{"compound": "Fe2CoGe", "space_group": "P4/mmm, No. 123", "system": "at the lattice parameters of Fe2SiGe", "method": "DFT-r2SCAN", "density of states within about 0.2 eV of the Fermi level [states/eV per atom]": 0.761, "mean Fermi velocity [10⁵ m/s]": 3.397, "spin polarisation near the Fermi level [%]": -57.38, "largest spin moment on one atom [μB]": 2.442}